Computed values

crystal, space group, theory, cell volume [Å³], number of formula units Z, volume per atom [Å³]
InGa2AuSb4, Pmm2, GGA-PBEsol, 239.2, 1, 29.90